First-principles data

vdW-DF3-opt2 run on Pt4AsN7 (space group R3) (remark: doubtful: it includes the strain energy of another functional's geometry) finished: heat of formation = 0.4 eV/atom
r²SCAN+U run on Fr3CeF6 (space group C2/m) finished: heat of formation = -3.5 eV/atom
r²SCAN run on Sn3AuY5 (space group #193) finished: fractional change in magnetic moment per fractional change in volume = -1.51, bulk modulus = 66.0 GPa
EV93 run on Al3In2P5 (space group #119) finished: calculated bandgap = 2.1 eV
r²SCAN+rVV10 run on LaY2ScSb4 (space group P2/m) finished: mean Bader atomic volume of lanthanum = 22.9 Å^3, mean Bader atomic volume of yttrium = 17.0 Å^3, mean Bader atomic volume of scandium = 13.2 Å^3, mean Bader atomic volume of antimony = 42.1 Å^3
SevenNet-0 (machine-learned potential) run on Sc6SiGeC2 (space group #225), +1.6% biaxial strain in (001), no Poisson relaxation (remark: without LO-TO splitting) finished: highest phonon wavenumber at q = 0 (without LO–TO splitting) = 572 1/cm
r²SCAN run on Ta3B2As (space group #194) finished: average interband contribution to Im(ε) in the 800–2500 nm range = 39
r²SCAN run on GaPdSc (space group #62) finished: Sc 3d contribution to N(E_F) in states per eV per Sc atom = 0.60, Pd 4d contribution to N(E_F) in states per eV per Pd atom = 0.17, Ga 4s contribution to N(E_F) in states per eV per Ga atom = 0.031, Ga 4p contribution to N(E_F) in states per eV per Ga atom = 0.46
r²SCAN run on Y2Zn2Te (space group P-6m2) finished: Im ε_inter at ħω = 0.5 eV = 53, Im ε_inter at ħω = 0.75 eV = 32, Im ε_inter at ħω = 1 eV = 28, Im ε_inter at ħω = 1.25 eV = 18, Im ε_inter at ħω = 1.5 eV = 8.9, Im ε_inter at ħω = 2 eV = 6.0
HSE06 run on In4S3 (space group #58) finished: calculated bandgap = 1.0 eV
r²SCAN+U+rVV10 run on Mg3VBr8 (space group R-3m) finished: largest sphere-integrated spin magnetic moment = 2.59 Bohr magnetons
r²SCAN with HSE06 band edges run on TiN/ZnTe (110) interface (remark: this method failed a lab check: a barrier's change between two contacts on one III–V crystal; this method failed a lab check: a barrier's change between two nitrides or other such compounds on Si or Ge) finished: n-type Schottky barrier = 1.47 eV, p-type Schottky barrier = 0.48 eV